DFT results

Task: estimate the r²SCAN+rVV10 result for BaDy2Te4 (Pnma).
Answer: field gradient Vzz (Ba) 1.17 ×10²¹ V/m², field gradient's asymmetry (Ba) 0.52, quadrupole coupling size (Ba) 6.67 MHz and highest NQR line (Ba) 3.48 MHz

Q: What does GGA-PBEsol give for Sr<sub>2</sub>Au<sub>4</sub>ZnAgAl<sub>4</sub> (C2/m, no. 12) (at 0.5 GPa)?
A: The volume is 20.4 Å³/atom.